[r2SCAN+rVV10 with HSE06 band edges] CdInSbTe [R3m, #160], Y_Cd, growth conditions giving the lowest defect formation energy: E_form at the VBM (q = +1) = 0.78 eV, E_form at the VBM (q = 0) = 1.58 eV
[r2SCAN with HSE06 band edges] Sn(SO3)2 [P21/c, #14], Cr_Sn, growth conditions giving the lowest defect formation energy (remark: further charges may be stable): E_form at the VBM (q = 0) = 1.50 eV, E_form at the VBM (q = -1) = 2.95 eV
[r2SCAN+rVV10 with HSE06 band edges] InP, P_In, growth conditions giving the lowest defect formation energy: E_form at the VBM (q = +2) = 0.23 eV, E_form at the VBM (q = +1) = 1.01 eV, E_form at the VBM (q = 0) = 2.05 eV, E_form at the VBM (q = -1) = 3.79 eV, E_form at the VBM (q = -2) = 5.58 eV
[r2SCAN with HSE06 band edges] Y4C7 [P21/c, #14], N_C, 4e site at (0.21, 0.12, 0.95), most favorable growth conditions for the defect: E_form at the VBM (q = +1) = -1.08 eV, E_form at the VBM (q = 0) = 0.09 eV
[r2SCAN with HSE06 band edges] Cd2SnGeP4 [I-4, #82], Sb_Ge, growth conditions giving the lowest defect formation energy: E_form at the VBM (q = +1) = 0.22 eV, E_form at the VBM (q = 0) = 1.59 eV, E_form at the VBM (q = -1) = 3.24 eV
[r2SCAN with HSE06 band edges] Ag4SiO4 [P42/n, #86], H_i, in equilibrium with the host's decomposition products: E_form at the VBM (q = +1) = 0.22 eV, E_form at the VBM (q = 0) = 1.78 eV, E_form at the VBM (q = -1) = 3.54 eV
[r2SCAN with HSE06 band edges] BiCdS2Br [C2/m], Br vacancy, in the growth that favours it most (remark: further charges may be stable): E_form at the VBM (q = +1) = -0.91 eV, E_form at the VBM (q = -1) = 3.44 eV
[r2SCAN with HSE06 band edges] tetragonal PbTiO3 [P4mm], interstitial Mo, in the growth that favours it most (remark: further charges may be stable): E_form at the VBM (q = +6) = -4.43 eV, E_form at the VBM (q = +5) = -3.64 eV, E_form at the VBM (q = +4) = -2.75 eV
[r2SCAN+rVV10 with HSE06 band edges] InGa2Te3 [C2/m, #12], V_In, growth conditions giving the lowest defect formation energy (remark: further charges may be stable): E_form at the VBM (q = +1) = 1.79 eV, E_form at the VBM (q = 0) = 1.77 eV, E_form at the VBM (q = -1) = 1.85 eV, E_form at the VBM (q = -2) = 3.27 eV, E_form at the VBM (q = -3) = 4.64 eV
[r2SCAN with HSE06 band edges] CsCdP3O9 [Pnma, #62], Cs_i, growth conditions giving the lowest defect formation energy (remark: further charges may be stable): E_form at the VBM (q = +1) = -2.74 eV
[r2SCAN with HSE06 band edges] BaCu2SnS4 [P3121, #152], V_Ba, growth conditions giving the lowest defect formation energy (remark: further charges may be stable): E_form at the VBM (q = -1) = 2.88 eV, E_form at the VBM (q = -2) = 3.13 eV
[r2SCAN+rVV10 with HSE06 band edges] rhombohedral Bi2Se3 [R-3m, #166], Sn_Bi, growth conditions giving the lowest defect formation energy (remark: further charges may be stable): E_form at the VBM (q = +1) = -0.17 eV, E_form at the VBM (q = 0) = 0.36 eV, E_form at the VBM (q = -1) = 0.86 eV
[r2SCAN+rVV10 with HSE06 band edges] Na2PbI4 [Cmmm, #65], O_I, Wyckoff position 4g (0.24, 0, 0), chemical potential limit giving the lowest defect formation energy (remark: further charges may be stable): E_form at the VBM (q = 0) = 2.19 eV, E_form at the VBM (q = -1) = 3.00 eV
[r2SCAN with HSE06 band edges] Mg5CdO6 [C2/m, #12], V_Mg, Wyckoff site 4h, x = 0, y = 0.17, z = 0.5, growth conditions giving the lowest defect formation energy (remark: further charges may be stable): E_form at the VBM (q = +2) = 3.99 eV, E_form at the VBM (q = -1) = 4.18 eV, E_form at the VBM (q = -2) = 5.39 eV
[r2SCAN with HSE06 band edges] GaAlO3 [R32, #155], Al_i, growth conditions giving the lowest defect formation energy: E_form at the VBM (q = +3) = -6.55 eV
[r2SCAN with HSE06 band edges] O3-NaRhO2 [R-3m], N on O's site, in the growth that favours it most: E_form at the VBM (q = -1) = 3.40 eV
[r2SCAN with HSE06 band edges] GaAl3N4 [P-43m, #215], Mg_Al, growth conditions giving the lowest defect formation energy (remark: further charges may be stable): E_form at the VBM (q = 0) = 2.20 eV, E_form at the VBM (q = -1) = 3.32 eV
[r2SCAN with HSE06 band edges] Zn3InGaO6 [R3m, #160], In_Ga, growth conditions giving the lowest defect formation energy: E_form at the VBM (q = 0) = 0.56 eV
[r2SCAN with HSE06 band edges] Sr3Al3Ge2SbO14 [P321, #150], Si_Sb, growth conditions giving the lowest defect formation energy (remark: further charges may be stable): E_form at the VBM (q = 0) = 2.21 eV, E_form at the VBM (q = -1) = 4.48 eV
[r2SCAN with HSE06 band edges] Zr3SiO8 [I-42m, #121], P_Si, growth conditions giving the lowest defect formation energy (remark: further charges may be stable): E_form at the VBM (q = +1) = -3.68 eV, E_form at the VBM (q = 0) = 1.16 eV, E_form at the VBM (q = -1) = 7.11 eV
[r2SCAN with HSE06 band edges] Y3BiO3 [C2/m, #12], Cr_Y, Wyckoff 4i, x = 0.13, y = 0, z = 0.9, growth conditions giving the defect its lowest formation energy (remark: further charges may be stable): E_form at the VBM (q = -1) = 1.60 eV, E_form at the VBM (q = -2) = 1.86 eV
[r2SCAN with HSE06 band edges] spinel MgIn2S4, F_S, growth conditions giving the lowest defect formation energy (remark: further charges may be stable): E_form at the VBM (q = +1) = -0.61 eV, E_form at the VBM (q = -1) = 4.97 eV
[r2SCAN with HSE06 band edges] AlSiP [P3m1, #156], N_P, 1b site (1/3, 2/3, 0.09), under the growth conditions most favorable for the defect: E_form at the VBM (q = 0) = 1.78 eV
[r2SCAN with HSE06 band edges] weberite-type Y3TaO7 [C2221, #20], Fe_Ta, growth conditions giving the lowest defect formation energy (remark: further charges may be stable): E_form at the VBM (q = -1) = 2.70 eV, E_form at the VBM (q = -2) = 4.78 eV, E_form at the VBM (q = -3) = 8.76 eV